When tetragonal RbGdSe₄ (P4/nbm) is calculated with r²SCAN+rVV10 shifted to the HSE06 gap, the computed absorption onset energy minus bandgap is 0.93 eV, the threshold energy for direct absorption of 10 per micrometer is 2.65 eV, the 589 nm absorption coefficient due to k-conserving transitions is 0.00 per μm and the theoretical maximum power conversion efficiency of a 0.5 μm thick solar cell from direct absorption is 9.1 %.
We ran r²SCAN+rVV10 shifted to the HSE06 gap on monoclinic Sn₄GeS₆ (Cc) and found that its computed absorption onset energy minus bandgap is 0.18 eV, its threshold energy for direct absorption of 10 per micrometer is 2.38 eV, its 589 nm absorption coefficient due to k-conserving transitions is 6.0 per μm and its theoretical maximum power conversion efficiency of a 0.5 μm thick solar cell from direct absorption is 21.7 %.